{"formula": "FeCo4Pt", "sg": "P6/mmm, No. 191", "case": "strained +3% in shear between [0001] and [11-20]", "xc": "HISS", "calculated band gap [eV]": 0.00}
{"formula": "MgMo2O5", "sg": "Cmcm, No. 63", "xc": "HSE06", "calculated band gap [eV]": 1.89}
{"formula": "Ca2Rh2Al3", "sg": "C2/m", "xc": "r2SCAN", "calculated band gap [eV]": 0.00}
{"formula": "K2Ca2USe6", "sg": "C2/m, No. 12", "xc": "HSE06", "calculated band gap [eV]": 2.08}
{"formula": "Cs3TeSe", "sg": "P-6, No. 174", "xc": "r2SCAN+rVV10", "calculated band gap [eV]": 1.34}
{"formula": "SrN2", "sg": "P42/mnm, No. 136", "xc": "HSE06", "calculated band gap [eV]": 1.31}
{"formula": "NaH2PO4", "sg": "P21/c, No. 14", "xc": "HSE06", "calculated band gap [eV]": 7.27}
{"formula": "La3NiGeS7", "sg": "P1, No. 1", "xc": "r2SCAN", "calculated band gap [eV]": 0.32}
{"formula": "Sr2LaGaSe5", "sg": "Cmc21", "xc": "HSE06", "calculated band gap [eV]": 1.95}
{"formula": "SrMoF6", "sg": "C2/m, No. 12", "xc": "r2SCAN+U", "calculated band gap [eV]": 1.97}
{"formula": "Sr2NiAgSi6", "sg": "Amm2, No. 38", "xc": "HISS", "calculated band gap [eV]": 0.00}
{"formula": "rock-salt YSe", "sg": "Fm-3m, No. 225", "observed": "band gap = 0 eV (a metal, no gap)", "xc": "SOGGA11", "calculated band gap [eV]": 0.00}